Calculated properties

monoclinic hafnia, Ca_Hf–Ti_Hf center by HSE06 (remark: the host may rearrange around Ca_Hf–Ti_Hf(0)) => net spin moment (charge 0) 0 μB
hafnon (hafnium orthosilicate), Ti_Hf–Vac_Si center by HSE06 (remark: Ti_Hf–v_Si can rearrange into a lower defect) => net spin moment (charge -1) 1 μB, net spin moment (charge -3) 1 μB